DFT results

trigonal ZrNbCSi (space group P-3m1) by r2SCAN+D3(BJ)-ATM -> volume of the conventional unit cell 119.3 Å³, number of atoms in the cell 8
tetragonal ruthenium cobalt iridium silicide RuCoIr2Si8 (space group P4mm) by MACE-MPA-0 (machine-learned potential) -> volume of the conventional unit cell (12 atoms) 178.2 Å³, volume per atom 14.85 Å³
orthorhombic LuAuOS (space group Cmme) by r²SCAN -> volume of the conventional unit cell 272.8 Å³, number of atoms in the cell 16
monoclinic gadolinium indium oxide GdIn2O4 (space group P2_1/m) by r²SCAN -> volume of the conventional unit cell 625.0 Å³, number of atoms in the cell 42
tetragonal lithium palladium hydride LiPdH2 (space group P4/mmm) by r²SCAN -> volume of the conventional unit cell (4 atoms) 35.40 Å³
zinc-blende AlAs (space group F-43m) by r2SCANh -> volume of the conventional unit cell 182.3 Å³, number of atoms in the cell 8
MgPdAl2 (space group Fm-3m) by r²SCAN -> volume of the conventional unit cell 249.8 Å³, number of formula units Z 4
tetragonal strontium hafnium zirconium oxide Sr2HfZrO6 (space group P4/mmm) by SevenNet-0 (machine-learned potential) -> volume of the conventional unit cell 145.0 Å³, number of formula units Z 1
tetragonal strontium copper chloride SrCuCl4 (space group I4/mcm) by LDA (remark: not the ground state; doubtful) -> volume of the conventional unit cell (Z = 4) 543.9 Å³
monoclinic titanium aluminum antimonide Ti4AlSb (space group C2/m) by r²SCAN -> volume of the conventional unit cell (Z = 2) 208.1 Å³
tetragonal K2MnI2Cl4 (space group I4/mmm) by PBEsol -> volume of the conventional unit cell (Z = 2) 522.9 Å³, volume per atom 29.05 Å³
tetragonal Zn-Pt-Al compound ZnPtAl5 (space group P4/mmm) by MACE-MPA-0 (machine-learned potential) -> volume of the conventional unit cell (Z = 1) 118.7 Å³, volume per atom 16.95 Å³